Simulation summary

CdCuAgGeS4 [No. 82] by HSE06+D3 -> net magnetization 0.00 μB/atom
Fe6NiPtB8 [C2] by LDA -> net magnetization 0.41 μB/atom
PdLiK2F6 [No. 139] by r2SCAN -> net magnetization 0.00 μB/atom
Al2AgMgBa [No. 44] by r2SCAN -> net magnetization 0.06 μB/atom